orthorhombic Rb2AuH (Cmcm, no. 63) | r2SCAN+rVV10 | elastic constant C11: 21.3 GPa | elastic constant C12: 8.9 GPa | elastic constant C13: 11.1 GPa | elastic constant C22: 30.8 GPa | elastic constant C23: 9.9 GPa | elastic constant C33: 25.5 GPa
tetragonal La2RhAl4Ge2 (I4/mmm, no. 139) | r²SCAN | elastic constant C11: 175 GPa | elastic constant C12: 41.0 GPa | elastic constant C13: 44.1 GPa | elastic constant C33: 164 GPa | elastic constant C44: 49.6 GPa | elastic constant C66: 49.4 GPa
tetragonal La8Si5Bi (I-4, no. 82) | r²SCAN | elastic constant C16: 3.1 GPa
Zn3(AsO4)2·4H2O (P-1) | r²SCAN | elastic constant C11: 75.6 GPa | elastic constant C12: 22.7 GPa | elastic constant C13: 42.4 GPa | elastic constant C22: 114 GPa | elastic constant C23: 37.9 GPa | elastic constant C33: 124 GPa
orthorhombic Mg6RhIr (Pmm2, no. 25) | r²SCAN | elastic constant C11: 171 GPa | elastic constant C12: 43.6 GPa | elastic constant C13: 54.9 GPa | elastic constant C22: 134 GPa | elastic constant C23: 66.9 GPa | elastic constant C33: 110 GPa
rhombohedral BaRhCu2 (R3m, no. 160) | r²SCAN | elastic constant C11: 154 GPa | elastic constant C12: 62.0 GPa | elastic constant C13: 22.0 GPa | elastic constant C33: 112 GPa | elastic constant C44: 7.4 GPa | elastic constant C14: 2.0 GPa
monoclinic Y6PSe5 (C2/m, no. 12) | r²SCAN | elastic constant C44: 63.5 GPa | elastic constant C55: 63.5 GPa | elastic constant C66: 45.3 GPa | elastic constant C15: -24.6 GPa | elastic constant C25: 24.5 GPa | elastic constant C35: 0.1 GPa
monoclinic Sr2Pd2Al3 (C2/m, no. 12) | r²SCAN | elastic constant C46: 4.6 GPa
K2B2S7 (C2/c) | r²SCAN | elastic constant C44: 9.9 GPa | elastic constant C55: 23.2 GPa | elastic constant C66: 5.2 GPa | elastic constant C15: 17.1 GPa | elastic constant C25: 1.1 GPa | elastic constant C35: 13.2 GPa
hexagonal Sc5Ge3S (P63/mcm, no. 193) | r²SCAN | elastic constant C11: 218 GPa | elastic constant C12: 50.9 GPa | elastic constant C13: 44.4 GPa | elastic constant C33: 147 GPa | elastic constant C44: 59.7 GPa
C14H10O4N2 (P-1) | r2SCAN+rVV10 | elastic constant C45: 28.0 GPa | elastic constant C46: 17.9 GPa | elastic constant C56: 8.3 GPa
Nd3Sb5O12 (I-43m) | r²SCAN | elastic constant C11: 127 GPa | elastic constant C12: 32.0 GPa | elastic constant C44: 39.1 GPa
monoclinic Y4NiSeS2 (P2/m, no. 10) | r²SCAN | elastic constant C46: 16.4 GPa
triclinic C22H24O16Sm2 (P-1, no. 2) | r2SCAN+rVV10 | elastic constant C11: 57.6 GPa | elastic constant C12: 10.8 GPa | elastic constant C13: 13.7 GPa | elastic constant C22: 52.5 GPa | elastic constant C23: 24.7 GPa | elastic constant C33: 93.0 GPa
Ti5S2 (C2/c) | r²SCAN | elastic constant C44: 75.1 GPa | elastic constant C55: 65.1 GPa | elastic constant C66: 53.9 GPa | elastic constant C15: -1.5 GPa | elastic constant C25: 11.3 GPa | elastic constant C35: 2.4 GPa
Cr5Se8 (C2/m) | r²SCAN | elastic constant C46: 5.6 GPa
orthorhombic Sm3NS3 (Pnma, no. 62) | r²SCAN | elastic constant C44: 45.0 GPa | elastic constant C55: 38.1 GPa | elastic constant C66: 27.2 GPa
Hf2Ta2Ru (I4/mmm) | r²SCAN | elastic constant C11: 266 GPa | elastic constant C12: 112 GPa | elastic constant C13: 131 GPa | elastic constant C33: 256 GPa | elastic constant C44: 75.3 GPa | elastic constant C66: 69.3 GPa
USnBr6 (P-1) | r2SCAN+rVV10 | elastic constant C11: 19.5 GPa | elastic constant C12: 12.0 GPa | elastic constant C13: 5.5 GPa | elastic constant C22: 19.7 GPa | elastic constant C23: 4.9 GPa | elastic constant C33: 14.4 GPa
RbTiI3 (P1) | r2SCAN+U+rVV10 | elastic constant C24: 0.1 GPa | elastic constant C25: 0.1 GPa | elastic constant C26: 0.0 GPa | elastic constant C34: -0.2 GPa | elastic constant C35: 0.0 GPa | elastic constant C36: -0.1 GPa
La4IrIn2 (C2/m) | r²SCAN | elastic constant C44: 27.6 GPa | elastic constant C55: 11.3 GPa | elastic constant C66: 15.6 GPa | elastic constant C15: -0.4 GPa | elastic constant C25: -3.4 GPa | elastic constant C35: -2.6 GPa
tetragonal Ba2Ca2Mg (I4/mmm, no. 139) | r²SCAN | elastic constant C11: 23.3 GPa | elastic constant C12: 8.3 GPa | elastic constant C13: 12.7 GPa | elastic constant C33: 18.5 GPa | elastic constant C44: 14.9 GPa | elastic constant C66: 13.0 GPa
triclinic Zr3MoMn8 (P1, no. 1) | r²SCAN | elastic constant C24: 3.1 GPa | elastic constant C25: 0.3 GPa | elastic constant C26: -0.2 GPa | elastic constant C34: -1.4 GPa | elastic constant C35: -2.8 GPa | elastic constant C36: -2.4 GPa
triclinic C11H11N3S2 (P-1, no. 2) | r2SCAN+rVV10 | elastic constant C44: 8.9 GPa | elastic constant C55: 10.6 GPa | elastic constant C66: 7.0 GPa | elastic constant C14: 3.3 GPa | elastic constant C15: 4.0 GPa | elastic constant C16: 2.5 GPa
orthorhombic SrInSn4 (Immm, no. 71) | r²SCAN | elastic constant C44: 17.2 GPa | elastic constant C55: 23.0 GPa | elastic constant C66: 20.1 GPa
monoclinic gallium orthoniobate (C2/m, no. 12) | r²SCAN | elastic constant C11: 267 GPa | elastic constant C12: 151 GPa | elastic constant C13: 127 GPa | elastic constant C22: 325 GPa | elastic constant C23: 112 GPa | elastic constant C33: 325 GPa
ZnIrAsO6 (P-31c) | r²SCAN | elastic constant C11: 344 GPa | elastic constant C12: 171 GPa | elastic constant C13: 87.0 GPa | elastic constant C33: 181 GPa | elastic constant C44: 48.8 GPa | elastic constant C15: -10.3 GPa
TmPtSb (F-43m) | r²SCAN | elastic constant C11: 184 GPa | elastic constant C12: 79.1 GPa | elastic constant C44: 59.9 GPa
Sr6CdZr(BO3)6 (R-3) | r²SCAN | elastic constant C15: 11.0 GPa
orthorhombic HfZr2NiPt2Al3 (Amm2, no. 38) | r²SCAN | elastic constant C11: 216 GPa | elastic constant C12: 136 GPa | elastic constant C13: 131 GPa | elastic constant C22: 265 GPa | elastic constant C23: 96.4 GPa | elastic constant C33: 267 GPa
MgMn2O4 (Cm) | r2SCAN+U | elastic constant C11: 264 GPa | elastic constant C12: 126 GPa | elastic constant C13: 94.4 GPa | elastic constant C22: 257 GPa | elastic constant C23: 114 GPa | elastic constant C33: 283 GPa
rhombohedral Sb16Te3 (R-3m, no. 166) | r2SCAN+rVV10 | elastic constant C11: 93.3 GPa | elastic constant C12: 28.6 GPa | elastic constant C13: 25.6 GPa | elastic constant C33: 39.7 GPa | elastic constant C44: 37.5 GPa | elastic constant C14: 21.1 GPa